[PW91] CsCl (space group P63/mmc) (remark: doubtful: it includes the strain energy of another functional's geometry): energy relative to the CsCl type structure = -20.77 meV/atom